Computed values

Compound & Space group & Method & Remark & Result \\
\hline
orthorhombic Cu$_{2}$FeGeSe$_{4}$ & Pmn2$_{1}$ & r2SCAN & - & net moment per formula unit 0.00 μB \\
ErTlS2 & R-3m & HISS & other calculations of this phase find no net moment & magnetic moment 3.0 μB/formula unit \\
dwornikite (NiSO$_{4}$·H$_{2}$O) & - & r2SCAN+U & - & total magnetic moment 0.00 μB per formula unit \\
tetragonal La$_{2}$Cu$_{2}$Cd & P4/mbm & PBE & - & net magnetisation 0.00 μB per formula unit \\